Simulation summary

formula & symmetry & theory & frequency of the lowest Γ-point optical mode (negative values denote imaginary frequencies) [cm^-1] & directionally averaged linear coefficient of thermal expansion (CTE) at 300 K [×10⁻⁶ K⁻¹] & Grüneisen γ(300 K) & CP(T = 300 K) [J/(mol K)] & S_298.15 [J/(mol K)] \\
\hline
RuPtP & F-43m & DFT-PBEsol & 217.2 & 7.388 & 2.202 & 69.18 & 85.77 \\